r²SCAN+rVV10 gives K2CaPbBr6 (P21/c) a cell volume of 672.6 Å³ and a number of formula units Z of 2.
DFT (PBEsol) predicts that Rb2BaThSe4 (P2/m) has a cell volume (Z = 1) of 276.4 Å³ and a volume per atom of 34.55 Å³.
MACE-MPA-0 (machine-learned potential) predicts that tetragonal CaWO4 has a cell volume (Z = 4) of 328.9 Å³.
DFT (PBEsol) gives RuIrGa2 (Fm-3m) a cell volume of 216.2 Å³, a number of atoms in the cell of 16 and a volume per atom of 13.51 Å³.
DFT (r2SCAN) gives Nowotny chimney-ladder Mn15Si26 a cell volume of 1919 Å³ and a number of atoms in the cell of 164.
DFT (r2SCAN) predicts that CuGeO3 (R3c) has a cell volume (hexagonal axes, 30 atoms) of 285.8 Å³.
DFT (r2SCAN) gives AgSbTeO6 (P-31c) a cell volume of 248.2 Å³ and a number of atoms in the cell of 18.
DFT (PBE) predicts that HfZrTi2O8 (Pm) has a cell volume of 133.3 Å³, a number of formula units Z of 1 and a volume per atom of 11.11 Å³.
r²SCAN+rVV10 predicts that KCu4P2 (P63/mmc) has a cell volume (Z = 2) of 227.6 Å³.
DFT (PBE) predicts that K2NaInP2 (Ibam) has a cell volume (24 atoms) of 673.9 Å³ and a volume per atom of 28.08 Å³.
DFT (r2SCAN) predicts that Cu2Al3 (P-3m1) has a cell volume of 72.70 Å³ and a number of formula units Z of 1.
DFT (PBEsol) predicts that InNbO2 (R-3m) has a cell volume (hexagonal axes) of 171.1 Å³, a number of atoms in the cell of 12 and a volume per atom of 14.26 Å³.
MACE-MPA-0 (machine-learned potential) predicts that alpha-BaCu2Se2 has a cell volume of 448.8 Å³, a number of formula units Z of 4 and a volume per atom of 22.44 Å³.
MACE-MPA-0 (machine-learned potential) predicts that AuNi3Sn4 (C2/m) has a cell volume of 304.9 Å³, a number of atoms in the cell of 16 and a volume per atom of 19.05 Å³.
DFT (PBEsol) predicts that Zn5SSe2Te2 (I4mm) has a cell volume of 417.1 Å³, a number of formula units Z of 2 and a volume per atom of 20.85 Å³.
DFT (r2SCAN) predicts that Al5P2As3 (I-4m2) has a cell volume of 437.5 Å³ and a number of atoms in the cell of 20.
DFT (PBEsol) gives Mg2HfO4 (Fd-3m) a cell volume of 633.9 Å³ and a number of atoms in the cell of 56.
DFT (r2SCAN) gives NaAl(CO3)2 (R-3c) a cell volume (hexagonal axes) of 588.6 Å³ and a number of formula units Z of 6.
r²SCAN+rVV10 predicts that Ag2HgP2 (Cmcm) has a cell volume of 426.6 Å³ and a number of formula units Z of 4.
DFT (PBE) predicts that NbAs (I41md) has a cell volume of 141.9 Å³ and a number of formula units Z of 4.
GAM predicts that Cd2Zn3O5 (I-4m2) has a cell volume of 291.5 Å³ and a number of atoms in the cell of 20.
r²SCAN+rVV10 predicts that BiCuInSe4 (P21/m) has a cell volume of 375.1 Å³ and a number of formula units Z of 2.
PBE+D3 predicts that beta-Si3N4 has a cell volume of 147.6 Å³ and a number of atoms in the cell of 14.
DFT (r2SCAN) predicts that LaAsSe3 (Pnma) has a cell volume of 491.4 Å³ and a number of atoms in the cell of 20.